Crystal & Symmetry & Case & Functional & Remark & Result \\
\hline
ZnBe₅N₄ & P3m1 & - & HSE06 & - & calculated band gap 3.8 eV \\
Hf₂TlN & P6₃/mmc & (101̄2) surface & r²SCAN & - & surface energy 1.5 J/m2 \\
mackinawite (FeS) & - & at T = 300 K & r²SCAN+rVV10 & - & median speed (heat carriers along the best direction) 2.3 km/s; median lifetime (heat carriers along the best direction) 14 ps \\
Hf₂TiCu₄Si₄ & Immm & - & HSE06 & - & calculated band gap 0.0 eV \\
Mn5Fe2 & C2/c & (110) surface & r²SCAN & - & surface energy 1.9 J/m2 \\
ZrCu₂Ga & Fm3̄m & - & HISS+SOC & - & lowest optical phonon at the zone centre (negative if imaginary) 146.8 cm⁻¹ \\
TiRu₂Al₃ & P4/mmm & - & PBEsol & without LO-TO splitting & highest zone-center phonon frequency 360 cm-1 \\
Cu₂MnSnTe₃S & Cm & - & r²SCAN+rVV10 & - & sizes of spin moments (with spin-orbit coupling, Mn) 4.12 μB \\